Computed values

formula  space group  functional  result
Mg2GaGe  C2, monoclinic  PBEsol  unit cell volume (Z = 2) 156.9 Å³
La2IrAg  R-3m, rhombohedral  SevenNet-0 (machine-learned potential)  volume of the conventional unit cell (hexagonal axes) 352.4 Å³; number of atoms in the cell 12
KSi2O4Cl  C2/m  r2SCAN+rVV10  unit-cell volume 1280 Å³; number of atoms in the cell 64
AlZrTaC3  C2/m, monoclinic  PW91  cell volume V 275.4 Å³; number of formula units Z 4; volume per atom 11.47 Å³
Rb2TiTeSe2  C2/m, monoclinic  r2SCAN+rVV10  volume of the conventional unit cell (Z = 4) 875.3 Å³; volume per atom 36.47 Å³
In5AlN6  P3m1  r2SCAN+SOC  unit cell volume 176.5 Å³; number of atoms in the cell 12; volume per atom 14.71 Å³
InS (indium(II) sulfide)  R-3m, rhombohedral  rev-vdW-DF2  unit cell volume (hexagonal axes, 12 atoms) 321.4 Å³; volume per atom 26.78 Å³
Pt2Ge  P63/mmc, hexagonal  PET-OMat-S (machine-learned potential)  cell volume 96.06 Å³; number of formula units Z 2; volume per atom 16.01 Å³
Ti8Ir2AgAu  I4/mmm, tetragonal  PBEsol  unit cell volume (Z = 2) 378.8 Å³
post-perovskite magnesium metagermanate  -  PBEsol  unit cell volume (20 atoms) 184.2 Å³
InCu7O4  C2/m, monoclinic  MACE-MPA-0 (machine-learned potential)  volume of the unit cell (24 atoms) 346.5 Å³
TaWMo2  P4/mmm, tetragonal  PET-MAD-S 1.6 (machine-learned potential)  volume of the conventional unit cell 65.22 Å³; number of atoms in the cell 4